Simulation summary

We ran r2SCAN on AlGeP (P3m1) (at 300 K) and found that its lattice component of thermal conductivity (κ_l) is 47 W/(m·K), its lattice contribution to thermal conductivity in the isotopically pure limit is 51 W/(m·K), its lattice thermal conductivity at a crystallite size of 100 nm is 18 W/(m·K), its lattice thermal diffusivity α_L is 28 mm²/s, its volumetric specific heat at constant volume is 1.66 MJ/(m³ K) and its heat-capacity-weighted mean anharmonic linewidth relative to frequency (%) is 0.34. We ran r2SCAN on Sm2MoO6 (C2/c) and found that its CBM effective mass is 9.50 m_e. When C11H16O5 (P-1, #2) is calculated with HSE06, the calculated band gap E_g is 5.21 eV. When LaMnPd (Pnma, #62) is calculated with PBE, the lattice parameter along the a axis is 7.255 Å, the unit-cell parameter b is 4.435 Å and the cell length c is 8.328 Å. We ran HSE06 on a (001)-oriented film of NdTeCl (~8 Å thick, outermost Te replaced by S) and found that its largest local spin magnetic moment μ_spin is 2.875 μ_B. We ran r2SCAN on monoclinic vanadium sesquioxide and found that its site-averaged V spin moment (incl. induced contributions) is 1.8 μ_B. When a (210) slab of GdBiO4 (P21/c, #14) (2 O (out of 3 O) termination above O, O, O, O (out of 3 O) and O) is calculated with r2SCAN, the calculated surface bandgap E_g is 0.54 eV. When a dilute niobium-on-tantalum substitution (NbTa) in tantalum nitride (P-62m, #189) is calculated with r2SCAN, the enthalpy of dissolution per solute atom at saturation is 0.01 eV and the ΔV is 0.1 Å³ per solute atom. We ran r2SCAN on LaMnCoP2 (I-4m2, #119) and found that its centroid of the occupied Co 3d PDOS (E_F = 0) is -2.39 eV, its 3p-projected electron count per P site in the occupied bands is 3.8 and its centroid of the occupied P 3p PDOS (E_F = 0) is -4.12 eV. We ran r2SCAN on Mg5ZnIn2 (P63/mmc, #194) and found that its 3d-projected local density of states at the Fermi level per eV per zinc atom is 0.010, its 5s-projected local density of states at the Fermi level per eV per indium atom is 0.037 and its 5p-projected local density of states at the Fermi level per eV per indium atom is 0.45. When a palladium-on-scandium substitution (PdSc) in thortveitite-type scandium disilicate (16.7% Pd doping) is calculated with optB88-vdW, the net spin magnetization integrated over the cell is 1 μ_B and the largest local spin magnetic moment μ_spin is 0.586 μ_B. We ran HSE06 on Mg4Te5O3 (R3, #146) and found that its calculated band gap E_g is 0.79 eV. When Y4AuPSe2 (P2/m) is calculated with r2SCAN, the small-sphere absorption in water over the 400–700 nm range is 18 μm²/μm³ and the small-sphere absorption in water over the 700–1350 nm range is 14 μm²/μm³. When Mn4FeCo10Ge5 (R-3m) is calculated with r2SCAN+SOC, the MAE per unit volume is -0.011 MJ/m³ and the μ₀M_spin is 1.32 T. When interstitial S in Al2CS (P-4m2) (in the growth that favours it most) is calculated with r2SCAN with HSE06 band edges (remark: further charges may be stable), the E_f(q = +3, E_F = E_VBM) is 3.15 eV and the E_f(q = +2, E_F = E_VBM) is 2.96 eV. When KBa4Be4Nb2O6(BO3)4ICl2 (P42nm) is calculated with r2SCAN, the shear modulus of elasticity is 32.5 GPa and the Young's modulus E is 83.1 GPa.